1. RbKAuBi [Pnma]: r²SCAN+rVV10 magnetic moment 0.00 μB per formula unit
2. SrSc2S4 [Pnma]: HSE06 total magnetic moment per formula unit 0.00 μB
3. NbMnGe [P-62m]: r2SCAN total magnetic moment 0.00 μB/formula unit
4. Mg2CoPtCu4 [I4/mmm]: PBEsol (remark: not the ground state) magnetic moment 0.89 μB per formula unit
5. Sr2InIrO6 [C2/m]: r2SCAN net moment per formula unit 0.00 μB
6. MoS2 [P31m]: PBE magnetic moment per formula unit 0.00 μB
7. Os4GeSi3 [R-3m]: r2SCAN total spin moment 0.00 μB per formula unit
8. HfBe5 [P6/mmm]: PBE total magnetic moment per formula unit 0.00 μB
9. Al3AsSe3 [Cm]: r²SCAN+rVV10 net magnetic moment 0.00 μB per formula unit
10. CePdSi3 [I4mm]: r2SCAN total magnetic moment per formula unit 0.91 μB
11. Co4Ni3Cu [P2/m]: PBEsol (remark: another spin order may be lower) magnetic moment 8.27 μB per formula unit
12. PtCo4In [P-6m2]: PBEsol (remark: another spin order may be lower) magnetic moment 6.10 μB per formula unit